- Au3Al (Pm-3m, No. 221): rMS-RPBEl volume of the unit cell 66.22 Å³, number of formula units Z 1, volume per atom 16.56 Å³
- Zr8Tc (C2/m): r2SCAN unit-cell volume 400.1 Å³, number of atoms in the cell 18
- ZrNb2C (Cmmm): PBEsol unit-cell volume (8 atoms) 127.1 Å³
- As2Se3 (Pnma): r²SCAN+rVV10 unit cell volume 496.9 Å³, number of atoms in the cell 20
- CoTlF6 (P-1, No. 2): r²SCAN+U unit-cell volume (Z = 1) 108.1 Å³
- zinc-blende HgTe: r2SCAN volume of the unit cell 284.8 Å³, number of atoms in the cell 8
- Sn2Al2BeN4 (P2_1/m, No. 11): r²SCAN+rVV10 unit cell volume (Z = 4) 464.0 Å³
- YGaO3 (R3c): LDA volume of the unit cell (hexagonal axes, 30 atoms) 328.8 Å³, volume per atom 10.96 Å³
- MoLiO2 (I4_1/amd, No. 141): r²SCAN+U unit cell volume 158.6 Å³, number of atoms in the cell 16
- Zn2CuMgO4 (P-42m, No. 111): SevenNet-0 (machine-learned potential) cell volume 98.41 Å³, number of atoms in the cell 8, volume per atom 12.30 Å³
- CdMg3S3Se (Cm, No. 8): r2SCAN cell volume 387.3 Å³, number of formula units Z 2
- PbGeS3 (Cmc2_1, No. 36): r²SCAN+rVV10 unit cell volume 510.4 Å³, number of atoms in the cell 20